Simulation summary

Formula & Space group & Theory & Result \\
\hline
MgCdZnSe3 & Imm2 & PBEsol+D3(BJ) & unit-cell volume 296.9 Å³; number of formula units Z 2; volume per atom 24.75 Å³ \\
rhombohedral PbCaSe2 & #166 & MACE-MPA-0 (machine-learned potential) & unit-cell volume (hexagonal axes, 12 atoms) 342.3 Å³ \\
rhombohedral W4Ti & #166 & DFT (r2SCAN) & cell volume V (hexagonal axes, 15 atoms) 237.3 Å³ \\
Mg4PdPt5 & Pmmm & DFT (r2SCAN) & volume of the conventional unit cell (10 atoms) 154.5 Å³; volume per atom 15.45 Å³ \\